Calculated properties

1. TiFeNiGa in F-43m: HSE (remark: not the ground state; doubtful) net moment 1.07 μB per formula unit
2. KI (potassium iodide) in P6₃/mmc, hexagonal: r2SCAN+rVV10 net moment 0.00 μB per formula unit
3. hexagonal Al₂CaO₄: r²SCAN net moment 0.00 μB per formula unit
4. Ac₅BaSb₂Te₃S in P4/mmm, tetragonal: r2SCAN+rVV10 net moment 0.00 μB per formula unit
5. Fe₄Sr₂P₃Br₃ in Amm2, orthorhombic: GGA-PBEsol (remark: another spin order may be lower) net moment 9.83 μB per formula unit
6. LaAmN₂ (lanthanum americium nitride) in R3̄m, rhombohedral: r²SCAN net moment 5.97 μB per formula unit
7. FeSi-type TcSi: r²SCAN net moment 0.00 μB per formula unit
8. Rb2MoCl4Br2 in I4/mmm: HISS (remark: another spin order may be lower) net moment 2.00 μB per formula unit
9. Mg₂HgSe₃ (magnesium mercury selenide) in Cmc2₁, orthorhombic: r²SCAN net moment 0.00 μB per formula unit
10. SrYO2 in P-1: r²SCAN (remark: the magnetic order is undecided) net moment 0.1 μB per formula unit
11. Bi₃AsTe₆ in P2₁/m, monoclinic: r2SCAN+rVV10 net moment 0.00 μB per formula unit
12. Zn2Sn3O8 in P4332: r²SCAN net moment 0.00 μB per formula unit
13. NiPt in P2/m: HSE net moment 1.36 μB per formula unit
14. Sr₃Ga₂As₄ (strontium gallium arsenide) in C2/c, monoclinic: DFT-LDA net moment 0.00 μB per formula unit
15. Pt₅SnSi (platinum tin silicide) in P4/mmm, tetragonal: r2SCAN+rVV10 net moment 0.00 μB per formula unit
16. Zr₄FeRu₃Co₁₆ intermetallic in P4̄3m, cubic: r²SCAN (remark: another spin order may be lower) net moment 32.28 μB per formula unit